HSE06+D3 run on HfSeS2 in P-1 finished: formation energy = -1.35 eV/atom
r2SCAN+U run on CuF8V in P-1 finished: largest atomic moment = 1.03 μB, magnetisation = 0.18 T
DFT (r2SCAN) run on BCoNTh in P4/nmm finished: formation energy = -1.07 eV/atom
DFT (r2SCAN) run on Ge2PbSn in Pmm2 finished: lowest optical phonon at the zone centre (negative if imaginary) = 35.65 cm⁻¹